Simulation summary

Compound & Space group & System & Functional & Result \\
\hline
Mg3SeS2 & #71 & at T = 300 K & r²SCAN & lattice thermal conductivity along the a axis within a single 100 nm grain 4.2 W/mK; phonon thermal conductivity in the b direction inside one 100 nm grain 3.8 W/mK; phonon thermal conductivity in the c direction inside one 100 nm grain 3.2 W/mK \\
γ-gallium selenide & #160 & - & r²SCAN+rVV10 & a-axis thermal pressure coefficient at room temperature 1.2 MPa/K; thermal pressure slope ∂P_th/∂T along b at room temperature 1.2 MPa/K; ∂P_c/∂T at constant strain at room temperature 0.56 MPa/K \\